Simulation summary

crystal & symmetry & method & enthalpy of formation [eV per atom] \\
\hline
RhNi₂S₄ & Imma & DFT-r2SCAN & -0.54 \\